Si2ON2 (Cmc21), O vacancy, in the growth that favours it most by r²SCAN with HSE06 band edges (remark: further charges may be stable) => E_form at the VBM (q = +2) -1.34 eV, E_form at the VBM (q = +1) 0.20 eV, E_form at the VBM (q = 0) 1.29 eV, E_form at the VBM (q = -1) 7.00 eV, E_form at the VBM (q = -2) 13.45 eV, E_form at the VBM (q = -3) 20.19 eV
Sc2ZnAl (Fm-3m) by DFT-r2SCAN => average Bader volume per Sc atom 12.5 Å^3, average Bader volume per Zn atom 23.3 Å^3, average Bader volume per Al atom 27.4 Å^3
HfTi2NiCu2Al3 (Amm2) by DFT-r2SCAN => plasma frequency ωp 2.44 eV, rms band velocity at the Fermi level 2.91 ×10⁵ m/s, ρ0 × λ 25.5 ×10⁻¹⁶ Ω m², ħω_p,min 1.66 eV, largest principal plasma frequency 3.49 eV, resistivity–mean free path product along the best axis 12.9 ×10⁻¹⁶ Ω m²
HfPtAg (P4/nmm) by DFT-r2SCAN => CIELAB lightness L* 72, CIELAB a* -2, CIE 1976 b* coordinate -4, C* (CIELAB color) 5
LaPt2Ga2 (P4/nmm) by SCAN (remark: doubtful: it includes the strain energy of another functional's geometry) => formation energy per atom -1.2 eV atom⁻¹
YInGaAlN4 (Pm) by DFT-r2SCAN => lowest zone-centre optic mode frequency (negative when imaginary) 105.5 cm⁻¹, direction-averaged optical dielectric constant 6.091, isotropically averaged refractive index n(λ → ∞) 2.468
RbGd2CuS4 (Cmcm), absolute temperature 600 K by DFT-r2SCAN => a-axis lattice thermal conductivity of a single 100 nm grain 1.7 W/mK, intragranular κ_lat along the b axis (grain size 100 nm) 0.88 W/mK, single-grain lattice thermal conductivity κl (c axis, 100 nm grain) 1.0 W/mK
BaMo3Se3 (P63/m) by DFT-r2SCAN => maximum phonon wavenumber 290 cm⁻¹, DOS-weighted average phonon frequency ωav 161 cm⁻¹, θD (from mean phonon frequency) 309 K, largest phonon DOS gap 0 cm⁻¹, E_ZPE 29.9 meV per atom, specific heat at constant volume at 298 K 0.249 J/g·K